DFT results

[r2SCAN] AgTa4 [C2/m]: unit cell volume = 717.6 Å³, number of atoms in the cell = 40, volume per atom = 17.94 Å³
[r2SCAN] Ru2CeP2 [I4/mmm]: volume of the unit cell = 160.2 Å³, number of formula units Z = 2
[PBE] ordered InSb0.5P0.5 [P-4m2]: conventional cell volume (4 atoms) = 124.8 Å³
[LDA] Zn4Ra2AsP3 [Amm2]: conventional cell volume (20 atoms) = 419.8 Å³